Computed values

Hf2ZrZn3 (space group No. 123); r2SCAN; unit cell volume: 107.2 Å³; number of atoms in the cell: 6
Ti3IrRh2 (space group No. 123); PBEsol; unit cell volume (6 atoms): 86.89 Å³